Simulation summary

rhombohedral RaPoO3 [R3c, No. 161]; HSE06; mean atomic volume: 18.3 A^3/atom
tetragonal BaAl2Te4 [P4/nbm, No. 125]; the RPA on formation and cohesion (on PBEsol's orbitals); random-phase-approximation (RPA) formation energy: -1.10 eV/atom; atomisation energy per atom within the random phase approximation (RPA): 3.49 eV/atom
orthorhombic NaPH2Se4 [Fdd2, No. 43]; r2SCAN; ε∞ (r2SCAN): 5.23
tetragonal TiMoAl2 [I4/mmm, No. 139]; PBEsol; minimum optical phonon frequency ω_min at the Γ point (imaginary modes negative): 197.2 cm^-1